Computed values

At the r²SCAN+rVV10 level, fcc Cu(100) deposited on orthorhombic YGe₃(010) shows a work of separation of 2.60 J/m², a shortest distance across of 2.39 Å and a contact potential of -0.299 eV.